{"compound": "tetragonal AcTeCl", "space_group": "P4/nmm", "method": "r2SCAN+rVV10", "cell volume [Å³]": 185.0, "number of atoms in the cell": 6}
{"compound": "RbIF", "space_group": "I4/mmm", "method": "DFT (LDA)", "conventional cell volume (Z = 4) [Å³]": 328.4, "volume per atom [Å³]": 27.37}
{"compound": "tetragonal Cd₂MgBeSe₄", "space_group": "P-42m", "method": "DFT-PBEsol", "cell volume V (Z = 1) [Å³]": 195.0, "volume per atom [Å³]": 24.37}
{"compound": "monoclinic V₁₀TaZr", "space_group": "C2/m", "method": "DFT-PBEsol", "unit-cell volume (Z = 2) [Å³]": 338.1, "volume per atom [Å³]": 14.09}
{"compound": "monoclinic NbGaO₂", "space_group": "P2₁/m", "method": "DFT-r2SCAN", "unit-cell volume (8 atoms) [Å³]": 107.8}
{"compound": "orthorhombic Sn₃In₅Cu₃Sb", "space_group": "Amm2", "method": "revPBE+D3(BJ)", "unit-cell volume (24 atoms) [Å³]": 559.5}
{"compound": "ilmenite-type TiSnO₃", "method": "vdW-DF-cx", "cell volume V (hexagonal axes) [Å³]": 453.9, "number of formula units Z": 6}
{"compound": "monoclinic PbGe₃O₈", "space_group": "C2/m", "method": "DFT-r2SCAN", "unit-cell volume [Å³]": 249.7, "number of atoms in the cell": 24}